formula	space group	theory	result
MgCoNi14	Amm2	DFT (r2SCAN)	magnitude of C_Q(Co) 33.2 MHz; frequency of the uppermost Co NQR line 6.99 MHz
Ag9ZnIn2	P4/mmm	DFT (r2SCAN)	magnitude of C_Q(In) 2.26 MHz; frequency of the uppermost In NQR line 0.377 MHz